DFT results

We ran HSE06 + SOC on holes in Sn(SCN)F in Pnma and found that its thermoelectric power at 900 K and a carrier density of 1e+18 cm⁻³ is 730 μV/K, its thermoelectric power at 900 K and a carrier density of 1e+19 cm⁻³ is 532 μV/K, its thermoelectric power at 900 K and a carrier density of 1e+20 cm⁻³ is 335 μV/K and its thermoelectric power at 900 K and a carrier density of 1e+21 cm⁻³ is 149 μV/K.
When holes in Ba₃Si₄ in P4₂/mnm, #136 is calculated with r²SCAN + SOC (remark: The undoped crystal's own electrons and holes change the coefficient by 10 μV/K or more up to 10¹⁹ per cm³ at 300 K, up to 10²⁰ at 600 K and up to 10²¹ at 900 K, and the second set's often at heavier doping and lower temperature too. Those values, of which some even have their sign reversed, hang on the gap, and on giving electrons and holes the same relaxation time. r2SCAN usually makes a gap too narrow. HSE06 gives these bands a gap of 0.33 eV), the thermoelectric power at 900 K and a carrier density of 1e+18 cm⁻³ is -128 μV/K, the thermoelectric power at 900 K and a carrier density of 1e+19 cm⁻³ is -124 μV/K, the thermoelectric power at 900 K and a carrier density of 1e+20 cm⁻³ is -80 μV/K and the thermoelectric power at 900 K and a carrier density of 1e+21 cm⁻³ is 104 μV/K.
When holes in Bi₂Se₂S in R3m, #160 is calculated with r²SCAN + SOC (remark: The undoped crystal's own electrons and holes change the coefficient by 10 μV/K or more up to 10¹⁸ per cm³ at 300 K, up to 10¹⁹ at 600 K and up to 10²⁰ at 900 K, and the second set's often at heavier doping and lower temperature too. Those values, of which some even have their sign reversed, hang on the gap, and on giving electrons and holes the same relaxation time. r2SCAN usually makes a gap too narrow. HSE06 gives these bands a gap of 0.38 eV), the thermoelectric power at 900 K and a carrier density of 1e+18 cm⁻³ is -55 μV/K, the thermoelectric power at 900 K and a carrier density of 1e+20 cm⁻³ is 300 μV/K and the thermoelectric power at 900 K and a carrier density of 1e+21 cm⁻³ is 168 μV/K.
When holes in AgTaF6 in P-31c is calculated with r²SCAN + SOC (remark: The holes are so heavy that they may hop rather than move in bands, which the calculation assumes), the thermoelectric power at 900 K and a carrier density of 1e+18 cm⁻³ is 873 μV/K, the thermoelectric power at 900 K and a carrier density of 1e+19 cm⁻³ is 674 μV/K, the thermoelectric power at 900 K and a carrier density of 1e+20 cm⁻³ is 476 μV/K and the thermoelectric power at 900 K and a carrier density of 1e+21 cm⁻³ is 276 μV/K.